Computed values

SnSi₂₃ [Pm-3n, cubic] was studied in r2SCAN, where its N(E_F) including spin-orbit coupling equals 0.19 per eV per atom.
Within r2SCAN, Sc4SbAsTe2 [P2/m] is found to have a N(E_F) including spin-orbit coupling of 0.52 per eV per atom.
La₂Pt₄Zn₃Ga [P-4m2, tetragonal] was studied in r2SCAN, where its N(E_F) including spin-orbit coupling equals 0.47 per eV per atom.
La₂Ni₃GaSn₄ [P-4m2, tetragonal] was studied in r2SCAN, where its N(E_F) including spin-orbit coupling equals 0.42 per eV per atom.
Au₂Sn₃ [C2/m, monoclinic] was studied in r2SCAN, where its N(E_F) including spin-orbit coupling equals 0.37 per eV per atom.
Within r2SCAN, Ag₆IF₁₂ [R-3, rhombohedral] is found to have a N(E_F) including spin-orbit coupling of 0.40 per eV per atom.
LaMgIrO₆ [P312, trigonal] was studied in r2SCAN, where its N(E_F) including spin-orbit coupling equals 0.44 per eV per atom and its SOC-corrected cohesive energy equals 5.23 eV atom⁻¹.
NaLi₃U₂Se₆ [C2/m, monoclinic] was studied in r2SCAN, where its N(E_F) including spin-orbit coupling equals 0.43 per eV per atom.